Zn4Se3SF4 in P1 by GGA-PBEsol => Hill shear modulus 9.41 GPa, Young's modulus (Voigt–Reuss–Hill average) 23.40 GPa, max. Γ phonon freq. (computed cell) 503.5 1/cm, ZnSeF–ZnSF mixing energy (C2 endmembers as reference) 2.488 meV/atom, Voigt-Reuss-Hill Poisson ratio ν_VRH 0.244, longitudinal wave velocity of the polycrystalline aggregate 2.610 km s⁻¹
Tm2ZrNi2 intermetallic in P-1 by r²SCAN => calculated density 9.09 g/cc, decomposition energy ΔEd (compound minus competing phases) 38 meV/atom, total DOS at the Fermi energy 0.86 per eV per atom
trigonal LiNbO3 by r²SCAN => shear modulus 67.1 GPa, elastic modulus 169 GPa, lateral contraction ratio ν 0.26, calculated density 4.64 g/cc, incompressibility K 116 GPa, universal elastic anisotropy (AU) 0.20 [measured: shear modulus 66.86 GPa (trigonal, single crystal, 298 K, Hill average of single-crystal constants, adiabatic, ultrasonic pulse), Young's modulus 170 GPa, Poisson's ratio 0.25, density 4.64 g/cm³ (trigonal, X-ray density), bulk modulus 112 GPa]
Al2CaS2Se2 in Cccm, (001) face, top layer half a layer of Ca, then Se, from the bulk band edges by r²SCAN => surface electron affinity χ 1.23 eV